Computed values

- NaPuSn2Cl8 (space group P-1): r²SCAN+rVV10 magnetic moment per atom 0.42 μB/atom
- Ti$_4$NbCo (space group P4/mmm, No. 123), +6.75% shear strain between [001] and [100]: r2SCAN magnetic moment per atom 0.07 μB/atom
- Mn$_2$Pd$_2$Au$_3$ (space group C2/m, No. 12): r2SCAN magnetic moment per atom 0.00 μB/atom
- WO2Cl2 (space group Cc): r²SCAN+D4 magnetic moment per atom 0.00 μB/atom
- WCr$_{22}$C$_6$ (space group Fm$\bar{3}$m, No. 225): r2SCAN magnetic moment per atom 0.00 μB/atom
- Heusler Co$_2$VSi: r2SCAN magnetic moment per atom 0.75 μB/atom
- Pb$_2$CuWO$_6$ (space group Fm$\bar{3}$m, No. 225), on the lattice of Pb2MnWO6: PBEsol magnetic moment per atom 0.10 μB/atom
- WFe$_2$Pt (space group I$\bar{4}$m2, No. 119): r2SCAN magnetic moment per atom 0.96 μB/atom